DFT results

vdW-DF3-opt2 gives MgZn4S4Se in Imm2, orthorhombic a unit cell volume (20 atoms) of 414.8 Å³.

r2SCAN meta-GGA predicts that Ca3WO6 in P2_1/c, monoclinic has a cell volume of 259.2 Å³, a number of formula units Z of 2 and a volume per atom of 12.96 Å³.

PET-OMat-S (machine-learned potential) predicts that La2NiPd3As4 in C222, orthorhombic has a unit cell volume of 386.2 Å³ and a number of atoms in the cell of 20.

optB88-vdW gives Y3PdAl3Si2 in P-62m a cell volume V (9 atoms) of 175.8 Å³.

r²SCAN+rVV10 predicts that SrO3 in Aea2, orthorhombic has a conventional cell volume of 223.7 Å³ and a number of formula units Z of 4.

r2SCAN meta-GGA gives KMoO2(AsO4) in Pnma, orthorhombic a unit-cell volume of 498.6 Å³ and a number of formula units Z of 4.

DFT (PBE) predicts that Hf2ZrTiO8 in R3m has a cell volume (hexagonal axes) of 384.1 Å³, a number of formula units Z of 3 and a volume per atom of 10.67 Å³.

r2SCAN meta-GGA predicts that MgSeO4 in Cmcm, orthorhombic has a unit-cell volume (Z = 4) of 290.2 Å³.